r2SCAN predicts that Ir2Ti2Sc (Cmcm) has an intraband plasma frequency of 3.65 eV, a Fermi velocity vF (rms) of 3.81 ×10⁵ m/s, a product of resistivity and mean free path of 15.2 ×10⁻¹⁶ Ω m², a minimum plasma energy ħω_p of 2.05 eV, a maximum plasma energy ħω_p of 5.14 eV and a figure of merit ρλ along the optimal transport axis of 8.12 ×10⁻¹⁶ Ω m².

r2SCAN+rVV10 predicts that Bi5InLa8 (I-4) has a DOS at EF of 0.79 per eV per atom.